According to r2SCAN+U, Ba3Cu26O16 in C222 has a cell volume (90 atoms) of 1339 Å³.

At the r2SCAN+rVV10 level, Hg(ClO$_4$)$_2$·6H$_2$O in P$\bar{3}$m1 shows a unit-cell volume of 278.4 Å³, a number of formula units Z of 1 and a volume per atom of 9.600 Å³.

At the r2SCAN+rVV10 level, C10H12N4O5 in P-1 shows a cell volume V of 528.2 Å³ and a number of atoms in the cell of 62.

According to MS0, ScRhGaAl$_4$ in P4/mmm has a unit cell volume of 118.1 Å³ and a number of atoms in the cell of 7.

At the r2SCAN+D3 level, LaHBr$_2$ in P6$_3$/mmc shows a cell volume V of 205.0 Å³, a number of formula units Z of 2 and a volume per atom of 25.62 Å³.

At the DFT-HSE06 level, LaCo2Si2 in Fmmm shows a cell volume V (Z = 4) of 314.9 Å³.

At the r2SCAN+rVV10 level, CsTi$_6$InSnBi$_4$ in R3m shows a unit cell volume (hexagonal axes, Z = 3) of 1031 Å³.

According to r2SCAN+D3(BJ), PtF2Br2 in Cmmm has a unit cell volume (Z = 2) of 190.2 Å³.

According to DFT-r2SCAN, MgGeP$_2$ in I$\bar{4}$2d has a unit cell volume (Z = 4) of 352.5 Å³ and a volume per atom of 22.03 Å³.

At the DFT-r2SCAN level, BaIn$_2$Ga$_2$ in I4/mmm shows a volume of the unit cell of 260.0 Å³ and a number of atoms in the cell of 10.

At the r2SCAN+rVV10 level, MgSb5 in P-3m1 shows a cell volume of 1077 Å³ and a number of atoms in the cell of 36.

At the DFT-HSE06 level, YGeAsO$_6$ in P312 shows a unit cell volume (9 atoms) of 100.7 Å³.

At the DFT-r2SCAN level, LaNi$_2$GeSb in P4/nmm shows a unit-cell volume (10 atoms) of 185.7 Å³.

According to DFT-r2SCAN, RbCuAg2Se2 in C2/m has a unit-cell volume of 360.2 Å³, a number of atoms in the cell of 12 and a volume per atom of 30.02 Å³.

According to DFT-r2SCAN, In2PbMgCl6 in R-3 has a unit cell volume (hexagonal axes, 30 atoms) of 863.2 Å³ and a volume per atom of 28.77 Å³.

At the DFT-PBE level, LaBiSe$_3$ in R3m shows a cell volume V (hexagonal axes, Z = 3) of 502.5 Å³ and a volume per atom of 33.50 Å³.

According to DFT-r2SCAN, CaY$_2$Pt$_3$ in P4/mmm has a conventional cell volume of 127.0 Å³ and a number of formula units Z of 1.

According to DFT-r2SCAN, Er5NiPb3 in P63/mcm has a cell volume V of 466.4 Å³ and a number of formula units Z of 2.

At the DFT-HSE06 level, Mg$_4$TaNbN$_6$ in C2 shows a unit cell volume (24 atoms) of 292.7 Å³ and a volume per atom of 12.20 Å³.

According to SevenNet-l3i5 (machine-learned potential), CdGa$_2$ in I4/mmm has a unit cell volume (6 atoms) of 124.0 Å³.

At the DFT-PBEsol level, CsCuF$_3$ in P4/mbm (remark: doubtful) shows a unit cell volume of 162.6 Å³ and a number of atoms in the cell of 10.

According to rVV10, In$_7$GaSe$_5$S$_3$ in P3m1 has a volume of the conventional unit cell of 462.3 Å³ and a number of formula units Z of 1.

At the r2SCAN+rVV10 level, Y$_4$Si$_9$ in P$\bar{6}$ shows a unit-cell volume of 783.1 Å³ and a number of atoms in the cell of 39.

According to DFT-r2SCAN, Mn$_3$Bi in Cmcm has a unit-cell volume (Z = 4) of 311.7 Å³ and a volume per atom of 19.48 Å³.